r²SCAN+U gives CaLaCrTiO6 (Pc, no. 7) a shear elastic modulus of 103 GPa, a modulus of elasticity in tension of 262 GPa, a ν of 0.27, a density of 5.40 g cm⁻³, an inverse volume compressibility of 190 GPa and an elastic anisotropy (universal index) of 0.04.
DFT-HSE06 gives Mg_Zn-Va_Zn in IGZO (InGaZnO4) (P2/m, no. 10) (an ordered alloy) a metastable E(−1/−2) - E_VBM of 1.11 eV and a metastable E_CBM - E(−1/−2) of 1.87 eV.
DFT-r2SCAN predicts that MgFePd4Ga2 (P4/mmm, no. 123) has a formation energy per atom of -0.5 eV atom⁻¹.
r²SCAN+U predicts that MnGaMoO6 (P42nm) has an O c-axis RMS displacement at 298 K of 0.061 Å and an O RMS displacement ⊥ c at 298 K of 0.070 Å.
MS1 predicts that CsPbInCl6 (P312) (-0.8% uniaxial strain along [11-20]) has a theoretical band-gap energy of 3.9 eV.
r²SCAN+rVV10 gives non-crystalline GeTeSe (atomic ratio Ge:Te:Se = 23:44:33) (remark: a learned potential made the glass; this method failed its lab check; its conductivities tend to be low) an AF thermal conductivity at 600 K of 0.126 W/mK.
DFT-r2SCAN predicts that amorphous Zr80Zn20 (remark: a learned potential made the glass) has a density of 6.665 g cm⁻³, a ⟨CN⟩ of 12.14, an average distance between bonded atoms of 3.118 Å and a formation energy of -0.008 eV atom⁻¹.
EV93 gives Zn3PbTe4 (P-43m) (remark: doubtful: the gap is so narrow that the bands may be inverted) a harmonic mean of the directional hole effective masses of 0.553 m₀.